Computed values

[r²SCAN+U] Mn9Nd7O28 in #6: unit cell volume = 513.5 Å³, number of formula units Z = 1, volume per atom = 11.67 Å³
[DFT (LDA)] HfI6In2 in #14: cell volume (Z = 2) = 640.3 Å³
[CAM-B3LYP] Cd3HgBe2Te6 in P3m1: unit cell volume = 373.5 Å³, number of formula units Z = 1
[DFT-PBEsol] Ti2RuNiBi2 in I-42d: volume of the conventional unit cell (Z = 4) = 455.1 Å³
[PET-OMat-S (machine-learned potential)] Mn2Sn in #129: unit cell volume (Z = 2) = 100.1 Å³, volume per atom = 16.69 Å³
[revTPSS] Ba2HgS5 in #62: unit cell volume (Z = 4) = 891.2 Å³, volume per atom = 27.85 Å³
[DFT-r2SCAN] GeSi3 in P3m1: conventional cell volume = 82.71 Å³, number of formula units Z = 1
[DFT-PBEsol] As2CaLi4 in #12: unit cell volume (14 atoms) = 248.8 Å³
[rev-vdW-DF2] Br2ClZr in #63: unit cell volume = 463.6 Å³, number of atoms in the cell = 16
[MACE-MPA-0 (machine-learned potential)] GeInTe3 in #11 (remark: doubtful: it relaxed to a cell whose proportions differ from the given one's by over 8%): unit cell volume (10 atoms) = 334.6 Å³, volume per atom = 33.46 Å³
[DFT-r2SCAN] Fe2OsTe6 in #162: unit-cell volume = 197.9 Å³, number of atoms in the cell = 9, volume per atom = 21.99 Å³
[MACE-MPA-0 (machine-learned potential)] CuNiSn2 in #164: cell volume (4 atoms) = 73.50 Å³
[DFT-r2SCAN] LiYbO2 in I41/amd: cell volume = 191.7 Å³, number of formula units Z = 4
[DFT-r2SCAN] GeP2Zn in #43: unit cell volume (32 atoms) = 635.7 Å³, volume per atom = 19.87 Å³
[DFT-PBEsol] Ni2Sc2Si in #71: unit cell volume = 149.9 Å³, number of atoms in the cell = 10, volume per atom = 14.99 Å³
[DFT-r2SCAN] GeRe2Si2Ta3 in #63: unit cell volume = 498.9 Å³, number of atoms in the cell = 32